Calculated properties

We ran r2SCAN on orthorhombic LiSiB6 in No. 64 and found that its one-dimensional r.m.s. amplitude of vibration of lithium atoms at 298 K is 0.137 angstrom, its one-dimensional r.m.s. amplitude of vibration of silicon atoms at 298 K is 0.053 angstrom and its one-dimensional r.m.s. amplitude of vibration of boron atoms at 298 K is 0.060 angstrom.

We ran r2SCAN+rVV10 on tetragonal In2CuAsTe2 in No. 119 and found that its one-dimensional r.m.s. amplitude of vibration of copper atoms at 298 K is 0.133 angstrom, its one-dimensional r.m.s. amplitude of vibration of indium atoms at 298 K is 0.116 angstrom, its one-dimensional r.m.s. amplitude of vibration of arsenic atoms at 298 K is 0.109 angstrom and its one-dimensional r.m.s. amplitude of vibration of tellurium atoms at 298 K is 0.107 angstrom.

We ran r2SCAN+rVV10 on monoclinic Cu2Ba3Cs2Sb2S10 in No. 12 and found that its one-dimensional r.m.s. amplitude of vibration of cesium atoms at 298 K is 0.131 angstrom, its one-dimensional r.m.s. amplitude of vibration of barium atoms at 298 K is 0.126 angstrom, its one-dimensional r.m.s. amplitude of vibration of copper atoms at 298 K is 0.140 angstrom, its one-dimensional r.m.s. amplitude of vibration of antimony atoms at 298 K is 0.109 angstrom and its one-dimensional r.m.s. amplitude of vibration of sulfur atoms at 298 K is 0.128 angstrom.

We ran r2SCAN+rVV10 on BaGa2Te4 in P4/nbm and found that its one-dimensional r.m.s. amplitude of vibration of barium atoms at 298 K is 0.132 angstrom, its one-dimensional r.m.s. amplitude of vibration of gallium atoms at 298 K is 0.120 angstrom and its one-dimensional r.m.s. amplitude of vibration of tellurium atoms at 298 K is 0.120 angstrom.